Calculated properties

r²SCAN predicts that NiSi3W2Zr3 (Amm2, #38) has a unit-cell volume of 290.9 Å³, a number of formula units Z of 2 and a volume per atom of 16.16 Å³.
PBE predicts that Li2NbO6Sb (R-3, #148) has a unit cell volume (hexagonal axes, Z = 3) of 324.6 Å³.
PET-OMat-S+D3(BJ) (machine-learned potential) gives Ag2BaS2Se2Sn (C2, #5) a volume of the unit cell (Z = 2) of 417.8 Å³ and a volume per atom of 26.11 Å³.
r²SCAN+SOC gives Nb2Ta2Ti (C2/m, #12) a unit-cell volume (Z = 2) of 178.4 Å³.
r²SCAN+rVV10 gives NiPtRuW (I-4m2, #119) a unit-cell volume of 109.0 Å³, a number of atoms in the cell of 8 and a volume per atom of 13.62 Å³.
optB86b-vdW predicts that AuNZr3 (Pm-3m, #221) has a volume of the conventional unit cell of 87.18 Å³, a number of formula units Z of 1 and a volume per atom of 17.44 Å³.
PBE gives N4NbZr3 (Cmmm, #65) a cell volume of 188.4 Å³, a number of formula units Z of 2 and a volume per atom of 11.78 Å³.
MACE-MPA-0 (machine-learned potential) gives Ge4MgO12Zn3 (C2, #5) a conventional cell volume of 488.8 Å³, a number of formula units Z of 2 and a volume per atom of 12.22 Å³.
r²SCAN predicts that AlCuNi (P-3m1, #164) has a cell volume V (6 atoms) of 70.38 Å³.
PBEsol gives Nb6Sn6Y (P6/mmm, #191) a volume of the conventional unit cell (Z = 1) of 273.1 Å³.
MACE-MPA-0 (machine-learned potential) gives BeHgS2 (R3m, #160) a unit-cell volume (hexagonal axes, 12 atoms) of 242.3 Å³ and a volume per atom of 20.20 Å³.
PBE predicts that AuMgSn (P63mc, #186) has a volume of the unit cell of 137.9 Å³ and a number of atoms in the cell of 6.